Calculated properties

According to LDA, Hg₅Se₂Te₃ [No. 5] has a volume of the unit cell of 603.6 Å³ and a number of formula units Z of 2.
According to PBEsol, HgZnSe2 [P3m1] has a unit cell volume (4 atoms) of 102.3 Å³.
According to LDA, Pd₂AuAg [No. 225] has a unit cell volume of 244.8 Å³ and a number of atoms in the cell of 16.
According to r2SCAN, Ag₂MgF₄ [No. 139] has a conventional cell volume (14 atoms) of 184.1 Å³.
At the r2SCAN+rVV10 level, NaInSe₂ [No. 166] shows a volume of the unit cell (hexagonal axes, 12 atoms) of 283.8 Å³.
According to PET-OMATPES (a learned potential that was trained on r2SCAN), at its own relaxed structure and not DFT's, B20 OsSi has a unit cell volume of 108.3 Å³, a number of formula units Z of 4 and a volume per atom of 13.54 Å³.
At the r2SCAN level, Mg2AgGaSeS3 [Cm] shows a unit cell volume (16 atoms) of 365.7 Å³.
At the TPSS level, AlB₃As₄ [No. 215] shows a volume of the conventional unit cell (8 atoms) of 129.8 Å³.
According to PET-OMAD-S+D3(BJ) (machine-learned potential), K₂S [No. 225] has a cell volume V of 371.9 Å³, a number of formula units Z of 4 and a volume per atom of 30.99 Å³.
At the r2SCAN level, K₂Ge₂TaNbO₁₀ [No. 33] shows a unit-cell volume of 993.3 Å³ and a number of atoms in the cell of 64.
According to PBE+D4, beta-MgCl₂ [No. 164] has a conventional cell volume (Z = 1) of 66.58 Å³ and a volume per atom of 22.19 Å³.
At the r2SCAN level, Ti₆CN [No. 163] shows a unit cell volume (16 atoms) of 225.6 Å³.
According to r2SCAN+D3(BJ)-ATM, WPt3Zn2 [P4/mmm] has a volume of the unit cell (Z = 1) of 86.89 Å³ and a volume per atom of 14.48 Å³.
At the PBEsol level, Mn₃Ni₂ [No. 123] (remark: doubtful) shows a unit cell volume (Z = 2) of 116.0 Å³.
At the PBEsol level, ZrTaCSn [No. 156] shows a unit-cell volume of 261.6 Å³ and a number of formula units Z of 4.
At the MACE-MPA-0 (machine-learned potential) level, MgBeGe₂P₄ [No. 82] shows a unit cell volume (Z = 2) of 319.7 Å³ and a volume per atom of 19.98 Å³.
According to PBEsol, Zr4CAs4 [I4/mmm] has a unit cell volume (Z = 2) of 462.1 Å³.
At the LDA level, Cs₂In₂Br₃F₃ [No. 160] shows a volume of the unit cell (hexagonal axes) of 780.9 Å³, a number of formula units Z of 3 and a volume per atom of 26.03 Å³.
At the r2SCAN+rVV10 level, SrSnS₃ [No. 186] shows a unit cell volume (10 atoms) of 253.6 Å³.
At the r2SCAN level, In₂SnO₅ [No. 62] shows a cell volume (Z = 4) of 402.6 Å³.
According to r2SCAN+SOC, BaLi₂AlS₄ [No. 23] has a cell volume V of 359.8 Å³ and a number of formula units Z of 2.
At the MACE-MPA-0 (machine-learned potential) level, LuInN₂ [No. 123] shows a conventional cell volume of 52.13 Å³ and a number of atoms in the cell of 4.
According to PET-MAD-S 1.6+D3(BJ) (machine-learned potential), LaH₂Br [No. 166] has a conventional cell volume (hexagonal axes, Z = 6) of 444.8 Å³.
According to r2SCAN0, TaNb₂AsP₂ [No. 44] has a unit cell volume of 386.6 Å³ and a number of formula units Z of 4.
At the r2SCAN level, ZrMo₂O₅ [No. 2] shows a volume of the unit cell (Z = 8) of 745.0 Å³.
At the LDA level, In3AlSbAs3 [Amm2] shows a conventional cell volume (16 atoms) of 440.4 Å³.
At the r2SCAN+rVV10 level, La₄As₂O₄S₅ [No. 1] shows a unit-cell volume of 303.4 Å³ and a number of atoms in the cell of 15.
According to GFN1-xTB (tight binding), open-framework Si (Si24) [No. 63] has a unit-cell volume (24 atoms) of 569.5 Å³ and a volume per atom of 23.73 Å³.
At the PBEsol level, Co₂PtPd [No. 47] shows a cell volume (4 atoms) of 51.20 Å³ and a volume per atom of 12.80 Å³.
According to PET-OMat-S (machine-learned potential), Ga2AlBN2As2 [Pm] has a unit cell volume of 120.6 Å³, a number of atoms in the cell of 8 and a volume per atom of 15.08 Å³.
According to r2SCAN, TlBa₆Sr₆(O₂)₁₃ [No. 2] has a conventional cell volume of 1239 Å³ and a number of atoms in the cell of 78.
At the r2SCAN level, Ba₂SiP₄ [No. 122] shows a unit cell volume of 731.4 Å³ and a number of formula units Z of 4.